Simulation summary

According to r2SCAN+rVV10, Ta3Se8Br6 (space group P-1) has a mean net atomic charge of Ta from Bader analysis of 1.92 e, a mean net atomic charge of Se from Bader analysis of -0.35 e and a mean net atomic charge of Br from Bader analysis of -0.50 e.
According to r2SCAN meta-GGA, MnCo3As4 (space group P2/m) has a rigidity modulus of 63.1 GPa, a Young's modulus E of 159 GPa, a Poisson's coefficient ν of 0.26, a mass per unit volume of 7.56 g/cm³, an incompressibility K of 111 GPa and an A^U of 0.29.
According to HSE06 with spin–orbit coupling, conduction-band electrons in Bi2Te3-type In2Te3 has a highest power factor normalised by the relaxation time at 900 K of 2.5 ×10¹⁰ W/(m K² s).
At the r2SCAN+rVV10 with HSE06 band edges level, MgGeN2 (010) on InGaN2 (010) [wurtzite (10-10)] shows a valence-band edge of MgGeN2 above that of InGaN2 of 0.05 eV and a conduction-band edge of MgGeN2 above that of InGaN2 of 2.62 eV.
According to HSE06 hybrid DFT, AgGaSiSe4 (space group I-4) has a theoretical VBM–CBM gap of 2.61 eV. In the lab, AgGaSiSe4 (orthorhombic) shows a band gap of 2.33 eV (300 K).
At the B3PW91 level, PdO2F2 (space group P-1) shows a theoretical VBM–CBM gap of 2.47 eV.
According to r2SCAN meta-GGA, La8Ga2Ti2O19 (space group Pm) has an E_form of -3.40 eV per atom.
According to r2SCAN+rVV10, non-crystalline Ti0.56Ta0.44O2.22 (remark: a learned potential made the glass) has a dens. of 5.90 g/cm³.
According to r2SCAN+rVV10, YAgP2S6 (space group P-31c) has a first-order pressure coefficient of the electronic gap of -55.6 meV/GPa, a theoretical bandgap volume deformation potential α_V of 1.32 eV, a theoretical direct-gap volume deformation potential a_V of 0.95 eV and an incompressibility K of 23.7 GPa.
At the HSE06+D3 level, LaNiO2 (space group P4/mmm) shows an E_form of -2.54 eV per atom.
According to r2SCAN meta-GGA, PdPtSn (space group P63/mmc) has a DOS at the Fermi level (SOC included) of 0.43 per eV per atom.
At the r2SCAN+rVV10 level, the (012) surface of SrZnO2 (space group Pnma) shows a γ_surf of 1.30 J m-2.